Simulation summary

Task: estimate the anisotropic Eliashberg theory in r2SCAN result for L12 MgAg₃.
Answer: T_c (anisotropic Eliashberg, r2SCAN) 0.0 K

Task: estimate the anisotropic Eliashberg theory in r2SCAN result for ordered YSe₀.₈S₀.₂ (No. 166).
Answer: T_c (anisotropic Eliashberg, r2SCAN) 5.8 K